Simulation summary

According to AM05, tetragonal ordered Al$_{0.5}$In$_{0.5}$Se in P4/mmm has a unit cell volume of 89.59 Å³ and a number of atoms in the cell of 4.

At the OFR2 level, SrSi2 in P-3m1 shows a unit cell volume (Z = 1) of 69.22 Å³.

At the MACE-MPA-0 (machine-learned potential) level, Ir3Al in I4/mcm shows a unit cell volume of 230.0 Å³ and a number of formula units Z of 4.

At the optB88-vdW level, monoclinic LiYI$_4$ in P2/m shows a unit cell volume of 225.7 Å³ and a number of formula units Z of 1.

According to GGA-PBEsol, α-Co in P6$_3$/mmc has a unit cell volume (2 atoms) of 20.63 Å³.

At the r2SCAN meta-GGA level, cubic Ba$_4$MgSb$_3$O$_{12}$ in Im$\bar{3}$m shows a unit cell volume of 564.4 Å³ and a number of atoms in the cell of 40.

At the GGA-PBEsol level, In4Sb3P in P-43m shows a unit cell volume of 257.4 Å³, a number of formula units Z of 1 and a volume per atom of 32.17 Å³.

At the r2SCAN+rVV10 level, NbSnPtS6 in P3m1 shows a unit cell volume of 184.9 Å³ and a number of formula units Z of 1.

At the GGA-PBEsol level, InAl3P2Sb2 in C2 shows a unit cell volume of 408.4 Å³ and a number of formula units Z of 2.

According to SevenNet-0 (machine-learned potential), HfVSi2C4 in P3m1 has a unit cell volume (8 atoms) of 95.24 Å³.

According to GGA-PBEsol, monoclinic ScAu$_8$Ga$_2$ in C2/m has a unit cell volume of 374.4 Å³ and a number of atoms in the cell of 22.

At the GGA-PBE level, rhombohedral Ti$_4$MoAl$_3$ in R$\bar{3}$m shows a unit cell volume (hexagonal axes, Z = 3) of 386.4 Å³.

According to HSE06 hybrid DFT, orthorhombic LiTiO(AsO$_4$) in Pnma has a unit cell volume of 369.9 Å³, a number of atoms in the cell of 32 and a volume per atom of 11.56 Å³.

At the r2SCAN meta-GGA level, monoclinic NiPt$_7$Al$_4$ in Pm shows a unit cell volume of 170.6 Å³, a number of atoms in the cell of 12 and a volume per atom of 14.21 Å³.

At the r2SCAN meta-GGA level, tetragonal Y$_3$Pd$_{13}$Sb$_2$ in P4/mmm shows a unit cell volume (18 atoms) of 320.9 Å³.

At the GGA-PBE level, tetragonal ordered Sn$_{0.5}$Si$_{0.5}$ in I$\bar{4}$m2 shows a unit cell volume of 87.53 Å³ and a number of atoms in the cell of 4.